Computed values

At the vdW-DF3-opt2 level, Sc6Sn2SiTe3 (C2/m) shows a density of electronic states g(E) within roughly 0.4 eV on either side of the Fermi level of 0.316 states/eV per atom.